With DFT-r2SCAN, we obtain for the holmium cobalt carbide HoCoC (space group P4_2/mmc) a bulk modulus of 141 GPa.

With DFT-r2SCAN, we obtain for CaMgCoSnS4 (space group P2_1/m) a mass per unit volume of 3.40 g/cm^3, a signed distance to the hull of all other phases (positive above) of 97 meV/atom and a cohesive energy Ec of 4.14 eV per atom.

With DFT-HSE06, we obtain for the barium cobalt tungsten oxide Ba2CoWO6 (space group Fm-3m) a computed smallest direct gap of 3.53 eV.

With DFT-r2SCAN, we obtain for MoPd6In (space group P4/mmm) an EFG Vzz (In) of 1.30 ×10²¹ V/m², a ηQ(In) of 0.00, an In NQCC (absolute value) of 24.2 MHz and a highest zero-field quadrupole resonance frequency of the In nuclei of 4.04 MHz.

With r2SCAN+rVV10, we obtain for the barium magnesium chloride Ba2MgCl6 (space group P2_1/c) an effective electron mass at 7° to the a* axis of 1.6 m_e, an electron mass parallel to the b-axis of 1.8 m_e and an electron effective mass at 7° from the c axis of 2.3 m_e.

Calculations on C4H6Cl2N2OV (space group P-1) with r2SCAN+rVV10 yield a μ_0M_s of 0.058 T.

With DFT-r2SCAN, we obtain for the lithium thallium plutonium sulfide Li2Tl2PuS4 (space group C2/m) a me* of 7.10 m_e.

With r2SCAN+rVV10, we obtain for Sr3TaP3O (space group Pnma) (remark: without LO-TO splitting) a top zone-centre optical mode of 676 1/cm.

With Meep, on r2SCAN with the gap of HSE06, we obtain for Ge4SiO4TeSe5 (space group C2) a wire-grid PER at 193 nm of 41.6 dB and a pass-axis transmittance of the wire grid at 193 nm of 26 %.

Calculations on the C_Sb defect in potassium sodium gallium antimonide K6Na3GaSb4 (space group P6_3/mmc) (Wyckoff site 6h, x = 0.48, y = 0.96, z = 0.25, growth conditions giving the lowest defect formation energy) with r2SCAN+rVV10 with HSE06 band edges yield a ΔHf (EF = E_VBM + Eg/2) of 4.03 eV.

With r2SCAN shifted to the HSE06 gap, we obtain for CsCaVO4 (space group P21/m) a threshold energy for direct absorption of 1 per micrometer of 5.76 eV, a computed absorption onset relative to the band gap of 0.11 eV, a threshold energy for direct absorption of 10 per micrometer of 5.79 eV, an α_dir(589 nm) of 0.00 per μm and a limiting efficiency of a 0.5-micrometre-thick solar cell based on the direct absorption spectrum of 0.0 %.

With r2SCAN+U shifted to the HSE06 gap, we obtain for the manganese indium chromium oxide MnInCr2O6 (space group P1) an index of refraction at 589 nm for light polarized 57° from the c-axis of 2.20, an index of refraction at 589 nm for light polarized 48° from the c-axis of 2.34 and a 589 nm refractive index along an indicatrix axis inclined at 28° to b of 2.36.

With DFT-r2SCAN, we obtain for La5Ru2Au2 (space group Cmce) a Bader partial charge averaged over La sites of 1.23 e, a Bader partial charge averaged over Ru sites of -1.62 e and a Bader partial charge averaged over Au sites of -1.44 e.

Calculations on NbO(PO4) (space group Pnma) with DFT-r2SCAN yield a per-atom electron population of the occupied Nb(4d) states of 2.5, a VBM-referenced center of mass of the occupied Nb 4d partial DOS of -3.71 eV, a per-atom electron population of the occupied P(3p) states of 1.0, a VBM-referenced center of mass of the occupied P 3p partial DOS of -5.26 eV, a per-atom electron population of the occupied O(2p) states of 4.9 and a VBM-referenced center of mass of the occupied O 2p partial DOS of -2.66 eV.

With DFT-r2SCAN, we obtain for the Li-Y-Tl compound LiY3Tl4 (space group R-3m) a computed band gap including spin-orbit coupling of 0.00 eV.

Calculations on UZr2F12 (space group C2/m) with r2SCAN+U yield an average Bader volume of U of 15.0 Å³, an average Bader volume of Zr of 9.5 Å³ and an average Bader volume of F of 13.6 Å³.

With r2SCAN+rVV10, we obtain for LiBeGaCl4 (space group P21/m) an EFG Vzz (Li) of -0.067 ×10²¹ V/m², a ηQ(Li) of 0.64, a Li NQCC (absolute value) of 0.065 MHz, a highest zero-field quadrupole resonance frequency of the Li nuclei of 0.034 MHz, an EFG Vzz (Be) of -0.059 ×10²¹ V/m² and a ηQ(Be) of 0.47.

Calculations on Ba4In2P (space group I4/mmm) with DFT-r2SCAN yield an average interband contribution to Im(ε) in the 800–2500 nm range of 14.

Calculations on In2HfSe3 (space group P21/m) with r2SCAN+rVV10 shifted to the HSE06 gap yield a refractive index in the long-wavelength limit of 3.60, a high-frequency relative permittivity of 13.0, an index of refraction at 589 nm of 4.36, a zero-frequency electronic birefringence Δn(0) of 0.305, a birefringence (λ = 589 nm) of 0.924 and a threshold energy for direct absorption of 1 per micrometer of 0.73 eV.

With MACE-MPA-0 (machine-learned potential), we obtain for Cs2RuBr5Cl (space group I4mm) a volume of 36.6 Å3/atom.

Calculations on Bi3W2SbO12 (space group P1) with DFT-r2SCAN yield a per-atom electron population of the occupied Sb(5s) states of 1.6, a VBM-referenced center of mass of the occupied Sb 5s partial DOS of -5.72 eV, a per-atom electron population of the occupied Sb(5p) states of 1.4, a VBM-referenced center of mass of the occupied Sb 5p partial DOS of -3.54 eV, a per-atom electron population of the occupied O(2p) states of 4.9 and a VBM-referenced center of mass of the occupied O 2p partial DOS of -3.19 eV.

Calculations on CaNi2Al (space group P63/mmc) with r2SCAN, quasi-harmonic to first order yield an αV/3 at room temperature (r2SCAN) of 11.82 10⁻⁶/K, a r2SCAN Grüneisen parameter γ at room temperature of 1.06, a r2SCAN thermal pressure coefficient at room temperature of 2.28 MPa/K, an αa (300 K, r2SCAN) of 8.2 10⁻⁶/K, a r2SCAN lattice thermal expansion coefficient (1/b)(db/dT) at room temperature of 8.2 10⁻⁶/K and a c-axis CTE at room temperature (r2SCAN) of 19.0 10⁻⁶/K.

With DFT-r2SCAN, we obtain for the La-Mg-Rh compound La3Mg7Rh4 (space group C2/m) a width of the photon-energy range with hyperbolic dispersion of 0.00 eV and an average interband contribution to Im(ε) in the 800–2500 nm range of 45.

Calculations on BaMgPH (space group P6_3mc) with DFT-HSE06 (remark: without LO-TO splitting) yield a top zone-centre optical mode of 1178 1/cm.

Calculations on ordered Rb0.5Li3.5SiO4 (space group C2/m) with DFT-r2SCAN yield a slope of ω(P) for the highest-energy phonon of 4.2 cm-1/GPa, a Gruneisen parameter of the highest phonon mode of 0.31 and a bulk modulus B of 69 GPa.

With OFR2, we obtain for the platinum aluminum phosphide Pt5AlP (space group P4/mmm) a volume of 14.8 Å3/atom.

Calculations on the neutral V_P defect in barium palladium bismuth phosphide BaPd4BiP2 (space group P4/mmm) (32-atom supercell, referenced to the pure elements) with DFT-HSE06 (remark: doubtful: it includes the strain energy of another functional's geometry) yield a formation energy E_f of 1.69 eV.

With PET-OMat-S (machine-learned potential), we obtain for the Ta-Pd compound Ta3Pd (space group Cmcm) a G_VRH of 50.25 GPa, a VRH-averaged elastic modulus E of 138.6 GPa, a Voigt-Reuss-Hill Poisson ratio ν_VRH of 0.379, an aggregate compressional wave velocity VP of 4.088 km s⁻¹, a transverse elastic wave velocity in the polycrystal of 1.805 km s⁻¹ and a θD^el of 233.7 K.

With DFT-r2SCAN, we obtain for CaP4 (space group P21/c) a heat of formation of -0.60 eV per atom.

Calculations on Sc2SeS2 (space group Immm) with Boltzmann equation in r2SCAN yield a Wigner coherence term as a fraction of the total lattice thermal conductivity at room temperature (r2SCAN, Boltzmann transport) of 1.46 %, a κph anisotropy ratio (max/min, 300 K, r2SCAN-BTE) of 1.68, a lattice thermal conductivity along the least conductive direction at room temperature (BTE, r2SCAN) of 7.47 W/(m K), a ⟨Γ/ω⟩ (phonon BTE, r2SCAN, 300 K) of 1.35 % and an orientationally averaged κ_lat at room temperature from r2SCAN of 9.9 W/(m K).

Calculations on ordered SnSe0.5Te0.5 (space group Pmn2_1) with HSEsol yield a computed minimum direct band gap of 1.110 eV.

With r2SCAN+rVV10, we obtain for Pb0.4Bi0.35Ga0.25Ox glass (remark: a learned potential made the glass) a 300 K min. thermal conductivity (Cahill-Pohl) of 0.43 W/(m K), a Cahill–Pohl κ_min(T → ∞) of 0.44 W/(m K), a longitudinal sound speed cL of 2.62 km s⁻¹ and a shear wave speed of 1.39 km s⁻¹.